When triclinic osmium(VII) fluoride (OsF₇) [P1̄] is calculated with r2SCAN+rVV10, the volume of the conventional unit cell is 204.5 Å³ and the number of atoms in the cell is 16.
We ran r²SCAN on trigonal MnFe₂Hf₃Sb₆ [P3̄1m] and found that its cell volume V is 248.5 Å³ and its number of formula units Z is 1.
When monoclinic TiSi₂O₆ [C2] is calculated with GGA-PBE, the unit cell volume is 261.8 Å³ and the number of formula units Z is 2.
When α-yttrium sulfide fluoride is calculated with GGA-PBEsol, the unit cell volume is 94.51 Å³, the number of atoms in the cell is 6 and the volume per atom is 15.75 Å³.
We ran HSE on orthorhombic barium ferrate(VI) (BaFeO₄) [Pnma] and found that its unit cell volume is 369.6 Å³ and its number of formula units Z is 4.
When orthorhombic NbMo₂W [Ama2] is calculated with GGA-PBEsol, the unit cell volume (16 atoms) is 258.9 Å³.
When monoclinic SrHfP₂O₈ [C2/m] is calculated with r²SCAN, the unit-cell volume (24 atoms) is 332.7 Å³.
We ran optB88-vdW on orthorhombic LaScC [Pmmn] and found that its unit cell volume is 136.9 Å³ and its number of atoms in the cell is 6.
When HfTi2Ag3 [P4/mmm] is calculated with PET-OMat-S (machine-learned potential), the conventional cell volume is 108.4 Å³ and the number of atoms in the cell is 6.
We ran GGA-PBEsol on tetragonal KCdSb [P4/nmm] and found that its volume of the conventional unit cell (Z = 2) is 187.0 Å³.
We ran r²SCAN on trigonal HgMnPoO₆ [P312] and found that its unit cell volume (9 atoms) is 116.2 Å³.
We ran GGA-PBEsol on tetragonal ScPt₂Cu [I4/mmm] and found that its cell volume V (Z = 2) is 119.5 Å³.
We ran GGA-PBEsol on tetragonal Ni₃Pb [I4/mmm] and found that its unit cell volume (Z = 2) is 105.1 Å³.
We ran r²SCAN on tetragonal Y₁₀Rh₃Pd₂₇ [I4] and found that its unit-cell volume is 2736 Å³, its number of atoms in the cell is 160 and its volume per atom is 17.10 Å³.
We ran GGA-PBEsol on RuRh2 [I4/mmm] and found that its conventional cell volume is 80.66 Å³, its number of atoms in the cell is 6 and its volume per atom is 13.44 Å³.
We ran GGA-PBE on orthorhombic HfTi₃O₈ [C222] and found that its conventional cell volume is 295.5 Å³ and its number of formula units Z is 2.
When CuNbGe [I4/mmm] is calculated with HSE, the cell volume (Z = 4) is 177.0 Å³ and the volume per atom is 14.75 Å³.
We ran GGA-PBE on hexagonal ZrRhB [P6̄2m] and found that its cell volume V (Z = 6) is 243.0 Å³.
We ran r²SCAN on Ca6InSbO2 [Fm-3m] and found that its volume of the unit cell is 896.8 Å³, its number of formula units Z is 4 and its volume per atom is 22.42 Å³.
When hexagonal Ni₆BSn₂ [P6̄2m] is calculated with GGA-PBEsol, the cell volume V (Z = 1) is 109.1 Å³ and the volume per atom is 12.13 Å³.
We ran r²SCAN on tetragonal Rb₂MoCl₄Br₂ [I4/mmm] and found that its unit-cell volume (Z = 2) is 544.3 Å³.
When orthorhombic NiCr [Pmma] is calculated with AM05, the volume of the conventional unit cell (4 atoms) is 42.39 Å³ and the volume per atom is 10.60 Å³.
We ran r²SCAN on hexagonal SrLaAl [P6₃/mmc] and found that its volume of the unit cell (6 atoms) is 196.6 Å³.
When PtIn6Ga2O8 [Fm-3m] is calculated with r²SCAN, the unit-cell volume is 1009 Å³ and the number of formula units Z is 4.